When the (001) surface of CrVO4-type VPO4 in Cmcm (ending in half a plane of V over O, from the bulk band edges) is calculated with HSE06 hybrid DFT, the surface EA is 3.0 eV.

When bixbyite-type iron(III) oxide (temperature: 300 K) is calculated with r2SCAN+U, the phonon frequency below which 50% of the heat is carried for a grain size of 100 nm is 88 1/cm and the phonon frequency below which 90% of the heat is carried for a grain size of 100 nm is 221 1/cm.

When the point defect Ba_Hf in HfO2 glass (⟨…⟩ over sites) is calculated with r2SCAN meta-GGA (remark: the same calculation in HSE06 failed its lab check; a learned potential made the glass), the (0/-) acceptor level above the valence band is 1.80 eV, the (-/2-) double acceptor level above the valence band is 0.81 eV and the (0/2-) transition level above the valence band is 1.31 eV.

We ran r2SCAN meta-GGA on monoclinic MgAg2SiSe3S in Cm and found that its frequency of the strongest Raman-active phonon is 262 1/cm, its area percentage of the strongest Raman peak is 31, its scattering efficiency per unit path length and solid angle of the strongest Raman peak is 970 ×10⁻⁹ per cm per sr, its Raman scattering efficiency integrated over the whole spectrum is 3200 ×10⁻⁹ per cm per sr and its average electronic permittivity εel is 5.98.

When cubic lead nickel tungstate in Fm-3m is calculated with HSE06 hybrid DFT, the calculated lowest direct bandgap is 3.90 eV and the calculated electronic band gap Eg with SOC included is 3.50 eV.

When sulvanite Cu3NbSe4 in P-43m is calculated with r2SCAN meta-GGA, the Frohlich constant for electrons is 0.118, the stabilisation energy of the electron polaron is 3.9 meV, the polaron mass for electrons is 1.1 m₀, the dimensionless Fröhlich hole–phonon coupling constant is 0.096, the hole polaron stabilization energy is 3.2 meV and the polaron-renormalised hole mass is 0.79 m₀.

We ran r2SCAN meta-GGA on silicon dissolved at low concentration in orthorhombic RhZr in Pnma (remark: it replaces Rh) and found that its enthalpy of solution at saturation is 1.09 eV and its relaxation volume ΔV_rel is 0.7 Å³ per solute atom.

When monoclinic Zn3Po2Se in Cc is calculated with r2SCAN+rVV10, the density of states at the Fermi energy including spin-orbit interaction is 0.004 per eV per atom.